Simulation summary

According to PBEsol, harmonic, Mg6S8Zr (space group Fm-3m) has a top-to-bottom frequency ratio of the lowest-lying gap in the PBEsol phonon spectrum (1 when there is no gap) of 1, an E_ZPE from PBEsol phonons of 40.5 meV per atom and a PBEsol vibrational entropy S_vib at 298 K of 402 J/(mol K).
At the PBEsol, harmonic level, LiO2Ti (space group I41/amd) shows a top-to-bottom frequency ratio of the lowest-lying gap in the PBEsol phonon spectrum (1 when there is no gap) of 1.06, an E_ZPE from PBEsol phonons of 72.8 meV per atom, a PBEsol vibrational entropy S_vib at 298 K of 56.8 J/(mol K) and a volumetric heat capacity at 298 K (PBEsol, harmonic approximation) of 3.62 MJ/(m³·K).
At the PBEsol, harmonic level, AsMnNi5 (space group P4/mmm) shows a top-to-bottom frequency ratio of the lowest-lying gap in the PBEsol phonon spectrum (1 when there is no gap) of 1, an E_ZPE from PBEsol phonons of 37.9 meV per atom, a PBEsol vibrational entropy S_vib at 298 K of 196.0 J/(mol K) and a volumetric heat capacity at 298 K (PBEsol, harmonic approximation) of 3.235 MJ/(m³·K).
At the PBEsol, harmonic level, ScInSe2 (space group P63/mmc) shows a top-to-bottom frequency ratio of the lowest-lying gap in the PBEsol phonon spectrum (1 when there is no gap) of 1.04, an E_ZPE from PBEsol phonons of 23.1 meV per atom and a PBEsol vibrational entropy S_vib at 298 K of 168.0 J/(mol K).
According to PBEsol, harmonic, N2V3 (space group Pmn21) has a top-to-bottom frequency ratio of the lowest-lying gap in the PBEsol phonon spectrum (1 when there is no gap) of 1.1, an E_ZPE from PBEsol phonons of 74.4 meV per atom, a PBEsol vibrational entropy S_vib at 298 K of 76.5 J/(mol K) and a volumetric heat capacity at 298 K (PBEsol, harmonic approximation) of 3.178 MJ/(m³·K).
According to PBEsol, harmonic, Nd3InC (space group Pm-3m) has a top-to-bottom frequency ratio of the lowest-lying gap in the PBEsol phonon spectrum (1 when there is no gap) of 1, an E_ZPE from PBEsol phonons of 26.9 meV per atom and a PBEsol vibrational entropy S_vib at 298 K of 206.0 J/(mol K).
At the PBEsol, harmonic level, elpasolite Cs2NaBiF6 (space group Fm-3m) (element: F) shows a top-to-bottom frequency ratio of the lowest-lying gap in the PBEsol phonon spectrum (1 when there is no gap) of 1.23, an E_ZPE from PBEsol phonons of 28.0 meV per atom, a PBEsol vibrational entropy S_vib at 298 K of 404 J/(mol K), a PBEsol fluorine phonon band center of 183 1/cm, a PBEsol ⟨F⟩ of F of 55 N/m and a one-dimensional root mean square displacement of fluorine atoms at 0 K (PBEsol) of 0.0867 Å.
At the PBEsol, harmonic level, InSbTe3 (space group R3m) (element: Sb) shows a top-to-bottom frequency ratio of the lowest-lying gap in the PBEsol phonon spectrum (1 when there is no gap) of 1, an E_ZPE from PBEsol phonons of 16.5 meV per atom, a PBEsol vibrational entropy S_vib at 298 K of 244.0 J/(mol K), a PBEsol antimony phonon band center of 91 1/cm, a PBEsol ⟨F⟩ of Sb of 69 N/m and a one-dimensional root mean square displacement of antimony atoms at 0 K (PBEsol) of 0.0439 Å.